| Compound | Symmetry | Method | Cohesive energy correction ΔE$_{coh}$ from AFQMC [eV atom⁻¹] |
|---|---|---|---|
| Cs2SiI6 | Fm-3m | AFQMC on cohesion (against r2SCAN+rVV10) | 0.01 |
| rhombohedral barium bismuth oxide Ba$_3$Bi$_2$O$_8$ | R$\bar{3}$m, rhombohedral | AFQMC on cohesion (against r2SCAN) | -0.04 |